DFT results

With r2SCAN+rVV10, we obtain for SiP4H8 (P21/c) an EFG tensor eigenvalue Vzz for Si of 0.57 ×10²¹ V/m² and a Si quadrupolar asymmetry parameter ηQ of 0.39. With r2SCAN+U, we obtain for lindgrenite (Cu₃Mo₂O₁₀H₂) an EFG tensor eigenvalue Vzz for Mo of 3.90 ×10²¹ V/m², a Mo quadrupolar asymmetry parameter ηQ of 0.75, a Mo quadrupolar coupling magnitude of 2.07 MHz, a highest ν_NQR(Mo) of 0.571 MHz, an EFG tensor eigenvalue Vzz for H of 3.71 ×10²¹ V/m² and a H quadrupolar asymmetry parameter ηQ of 0.01. Calculations on ZnCa₂P₂ (P2₁/c) with r2SCAN yield an EFG tensor eigenvalue Vzz for Zn of 3.83 ×10²¹ V/m², a Zn quadrupolar asymmetry parameter ηQ of 0.78, a Zn quadrupolar coupling magnitude of 11.3 MHz and a highest ν_NQR(Zn) of 3.10 MHz. With r2SCAN, we obtain for Ga₉Sc₂Ca (P4/mmm) an EFG tensor eigenvalue Vzz for Ca of 1.01 ×10²¹ V/m², a Ca quadrupolar asymmetry parameter ηQ of 0.00, a Ca quadrupolar coupling magnitude of 0.998 MHz, a highest ν_NQR(Ca) of 0.214 MHz, an EFG tensor eigenvalue Vzz for Sc of -0.68 ×10²¹ V/m² and a Sc quadrupolar asymmetry parameter ηQ of 0.00. Calculations on AtI (Cmcm) with r2SCAN+rVV10 yield an EFG tensor eigenvalue Vzz for At of 325 ×10²¹ V/m², an At quadrupolar asymmetry parameter ηQ of 0.13, an EFG tensor eigenvalue Vzz for I of -68.7 ×10²¹ V/m², an I quadrupolar asymmetry parameter ηQ of 0.46, an I quadrupolar coupling magnitude of 1143 MHz and a highest ν_NQR(I) of 330 MHz. With r2SCAN, we obtain for CoZr₂Si (Pmc2₁) an EFG tensor eigenvalue Vzz for Co of 4.09 ×10²¹ V/m², a Co quadrupolar asymmetry parameter ηQ of 0.45, a Co quadrupolar coupling magnitude of 41.6 MHz, a highest ν_NQR(Co) of 8.73 MHz, an EFG tensor eigenvalue Vzz for Si of -0.54 ×10²¹ V/m² and a Si quadrupolar asymmetry parameter ηQ of 0.44. Calculations on C9H5CrNO4 (P21/c) with r2SCAN+rVV10 yield an EFG tensor eigenvalue Vzz for N of -5.49 ×10²¹ V/m², a N quadrupolar asymmetry parameter ηQ of 0.03, a N quadrupolar coupling magnitude of 2.71 MHz, a highest ν_NQR(N) of 2.05 MHz, an EFG tensor eigenvalue Vzz for Cr of 4.05 ×10²¹ V/m² and a Cr quadrupolar asymmetry parameter ηQ of 0.71. Calculations on C₆H₈F₁₂N₄Ta₂ (P2₁/c) with r2SCAN+rVV10 yield an EFG tensor eigenvalue Vzz for Ta of 4.71 ×10²¹ V/m², a Ta quadrupolar asymmetry parameter ηQ of 0.23, a Ta quadrupolar coupling magnitude of 361 MHz and a highest ν_NQR(Ta) of 77.0 MHz. With r2SCAN+rVV10, we obtain for Li2ZnSe2 (P3m1) an EFG tensor eigenvalue Vzz for Zn of -1.49 ×10²¹ V/m², a Zn quadrupolar asymmetry parameter ηQ of 0.00, a Zn quadrupolar coupling magnitude of 4.39 MHz and a highest ν_NQR(Zn) of 1.32 MHz. With r2SCAN+U, we obtain for W₂O₈P (P2₁2₁2₁) an EFG tensor eigenvalue Vzz for P of 0.31 ×10²¹ V/m² and a P quadrupolar asymmetry parameter ηQ of 0.64. With r2SCAN, we obtain for SnNi₆Ti (P4/mmm) an EFG tensor eigenvalue Vzz for Ti of 0.79 ×10²¹ V/m², a Ti quadrupolar asymmetry parameter ηQ of 0.00, a Ti quadrupolar coupling magnitude of 4.75 MHz, a highest ν_NQR(Ti) of 1.02 MHz, an EFG tensor eigenvalue Vzz for Sn of 1.81 ×10²¹ V/m² and a Sn quadrupolar asymmetry parameter ηQ of 0.00. Calculations on Pt₃MnNb₂ (Cmmm) with r2SCAN yield an EFG tensor eigenvalue Vzz for Nb of -0.91 ×10²¹ V/m², a Nb quadrupolar asymmetry parameter ηQ of 0.36, a Nb quadrupolar coupling magnitude of 7.04 MHz, a highest ν_NQR(Nb) of 1.16 MHz, an EFG tensor eigenvalue Vzz for Mn of -0.28 ×10²¹ V/m² and a Mn quadrupolar asymmetry parameter ηQ of 0.22. With r2SCAN, we obtain for Mg₇CaSi₈O₂₄ (P1) an EFG tensor eigenvalue Vzz for Ca of -4.67 ×10²¹ V/m², a Ca quadrupolar asymmetry parameter ηQ of 0.81, a Ca quadrupolar coupling magnitude of 4.61 MHz and a highest ν_NQR(Ca) of 0.917 MHz. With r2SCAN, we obtain for GaNiLa (C2/m) an EFG tensor eigenvalue Vzz for La of -4.48 ×10²¹ V/m², a La quadrupolar asymmetry parameter ηQ of 0.61, a La quadrupolar coupling magnitude of 22.3 MHz, a highest ν_NQR(La) of 4.60 MHz, an EFG tensor eigenvalue Vzz for Ni of 9.28 ×10²¹ V/m² and a Ni quadrupolar asymmetry parameter ηQ of 0.30. Calculations on RhCeSb (Pnma) with r2SCAN yield an EFG tensor eigenvalue Vzz for Rh of 5.57 ×10²¹ V/m², a Rh quadrupolar asymmetry parameter ηQ of 0.56, an EFG tensor eigenvalue Vzz for Sb of 7.16 ×10²¹ V/m², a Sb quadrupolar asymmetry parameter ηQ of 0.02, a Sb quadrupolar coupling magnitude of 94.0 MHz and a highest ν_NQR(Sb) of 28.2 MHz. Calculations on Ag₃Cs₃Sb₂ (R-3m) with r2SCAN+rVV10 yield an EFG tensor eigenvalue Vzz for Ag of -18.9 ×10²¹ V/m², an Ag quadrupolar asymmetry parameter ηQ of 0.16, an EFG tensor eigenvalue Vzz for Sb of 5.02 ×10²¹ V/m², a Sb quadrupolar asymmetry parameter ηQ of 0.00, a Sb quadrupolar coupling magnitude of 65.9 MHz and a highest ν_NQR(Sb) of 19.8 MHz. With r2SCAN, we obtain for ScNi2Sb (P63/mmc) an EFG tensor eigenvalue Vzz for Sc of -0.90 ×10²¹ V/m², a Sc quadrupolar asymmetry parameter ηQ of 0.00, a Sc quadrupolar coupling magnitude of 4.77 MHz, a highest ν_NQR(Sc) of 1.02 MHz, an EFG tensor eigenvalue Vzz for Ni of -3.24 ×10²¹ V/m² and a Ni quadrupolar asymmetry parameter ηQ of 0.00. With r2SCAN, we obtain for SnZn₂Ti₂ (Cmmm) an EFG tensor eigenvalue Vzz for Ti of -3.53 ×10²¹ V/m², a Ti quadrupolar asymmetry parameter ηQ of 0.73, a Ti quadrupolar coupling magnitude of 21.1 MHz, a highest ν_NQR(Ti) of 4.27 MHz, an EFG tensor eigenvalue Vzz for Zn of -3.58 ×10²¹ V/m² and a Zn quadrupolar asymmetry parameter ηQ of 0.53. Calculations on BiMg₂Se (R-3m) with r2SCAN yield an EFG tensor eigenvalue Vzz for Mg of -0.63 ×10²¹ V/m², a Mg quadrupolar asymmetry parameter ηQ of 0.00, a Mg quadrupolar coupling magnitude of 3.05 MHz, a highest ν_NQR(Mg) of 0.914 MHz, an EFG tensor eigenvalue Vzz for Bi of -56.7 ×10²¹ V/m² and a Bi quadrupolar asymmetry parameter ηQ of 0.00. Calculations on Sr₈Sb₅Br (I-4) with r2SCAN+rVV10 yield an EFG tensor eigenvalue Vzz for Br of -0.28 ×10²¹ V/m², a Br quadrupolar asymmetry parameter ηQ of 0.00, a Br quadrupolar coupling magnitude of 2.07 MHz and a highest ν_NQR(Br) of 1.03 MHz. With r2SCAN, we obtain for LiK₃Si₄ (Pnma) an EFG tensor eigenvalue Vzz for Li of -0.189 ×10²¹ V/m², a Li quadrupolar asymmetry parameter ηQ of 0.07, a Li quadrupolar coupling magnitude of 0.183 MHz and a highest ν_NQR(Li) of 0.092 MHz. With r2SCAN, we obtain for Ga₆Ag₆Ca (Immm) an EFG tensor eigenvalue Vzz for Ca of 0.33 ×10²¹ V/m², a Ca quadrupolar asymmetry parameter ηQ of 0.03, a Ca quadrupolar coupling magnitude of 0.322 MHz and a highest ν_NQR(Ca) of 0.069 MHz. With r2SCAN, we obtain for CaPd3Sn2 (P6/mmm) an EFG tensor eigenvalue Vzz for Ca of 1.26 ×10²¹ V/m², a Ca quadrupolar asymmetry parameter ηQ of 0.00, a Ca quadrupolar coupling magnitude of 1.24 MHz, a highest ν_NQR(Ca) of 0.265 MHz, an EFG tensor eigenvalue Vzz for Pd of -3.47 ×10²¹ V/m² and a Pd quadrupolar asymmetry parameter ηQ of 0.69. With r2SCAN, we obtain for Cu₂PtMg₄ (R-3m) an EFG tensor eigenvalue Vzz for Cu of -0.86 ×10²¹ V/m², a Cu quadrupolar asymmetry parameter ηQ of 0.00, a Cu quadrupolar coupling magnitude of 4.56 MHz and a highest ν_NQR(Cu) of 2.28 MHz.